Simulation summary

1. CuF₅Mg₃Sb [P4/nbm]: r2SCAN+rVV10 unit cell volume (Z = 2) 272.2 Å³, volume per atom 13.61 Å³
2. As₂GaIn₂Sb [P3m1]: DFT-PBEsol unit cell volume 170.0 Å³, number of formula units Z 1
3. GeN₂Zn [P3m1]: DFT-PBEsol unit cell volume (Z = 1) 46.07 Å³
4. Pr2Fe2O3Se2 [I4/mmm]: DFT-PBEsol unit cell volume (18 atoms) 277.7 Å³
5. BaMgSe₄Zr [P4/nbm]: PET-OMAD-S+D3(BJ) (machine-learned potential) unit cell volume (14 atoms) 407.7 Å³, volume per atom 29.12 Å³
6. Pd₆YZn₅ [Cmmm]: DFT (r2SCAN) unit cell volume (Z = 2) 362.5 Å³, volume per atom 15.10 Å³
7. AsPSb₂Sr₆ [Pmm2]: hybrid DFT (HSE06) unit-cell volume 350.1 Å³, number of formula units Z 1, volume per atom 35.01 Å³
8. Hg₄Se₃Te [Pmm2]: DFT-PBEsol unit-cell volume (8 atoms) 241.5 Å³, volume per atom 30.18 Å³
9. Ba₂Fe₃GaO₈ [P3]: hybrid DFT (HSE06) (remark: not the ground state) unit-cell volume (14 atoms) 230.4 Å³
10. Gd₃NaO₁₄Sb₂Ti₂ [C2/m]: DFT (r2SCAN) unit cell volume (44 atoms) 541.6 Å³
11. In3Ga2AsP4 [Imm2]: DFT (r2SCAN) unit cell volume 479.1 Å³, number of formula units Z 2
12. AsIn₂P [P3m1]: PBE+D3(BJ) unit cell volume 107.6 Å³, number of formula units Z 1, volume per atom 26.90 Å³
13. simple cubic Sb: DFT (LDA) unit-cell volume (1 atom) 28.40 Å³, volume per atom 28.40 Å³
14. AlInPSb [R3m]: MACE-MPA-0 (machine-learned potential) conventional cell volume (hexagonal axes) 329.0 Å³, number of formula units Z 3
15. Mg₂MoSe₃ [P1̄]: r2SCAN+rVV10 volume of the conventional unit cell 1464 Å³, number of formula units Z 12
16. L10 FePd [P4/mmm]: OFR2 unit cell volume (2 atoms) 26.72 Å³
17. Cd₃HgSeTe₃ [R3m]: r2SCAN+D3(BJ) unit cell volume (hexagonal axes) 793.9 Å³, number of formula units Z 3, volume per atom 33.08 Å³
18. Bi₂O₂Se [I4/mmm]: DFT (r2SCAN) conventional cell volume (10 atoms) 186.6 Å³
19. C₂Na₂Pt [P3̄m1]: DFT-PBEsol cell volume V 90.80 Å³, number of atoms in the cell 5
20. Fe₂Ni [Fd3̄m]: hybrid DFT (HSE06) (remark: doubtful) cell volume V (24 atoms) 299.2 Å³
21. AlLiO₈Ti₂V₂ [C222₁]: r2SCAN+U unit cell volume (Z = 4) 577.4 Å³, volume per atom 10.31 Å³
22. SrCo2Si2O8 [C2]: PBE+U volume of the unit cell 382.7 Å³, number of formula units Z 2
23. ZrTi2Si2 [P4/mbm]: BEEF-vdW unit-cell volume (Z = 2) 163.1 Å³
24. Pt8Ge3Si [Pmm2]: MACE-MPA-0 (machine-learned potential) (remark: doubtful: it relaxed to a cell whose proportions differ from the given one's by over 8%) volume of the conventional unit cell 186.1 Å³, number of formula units Z 1, volume per atom 15.51 Å³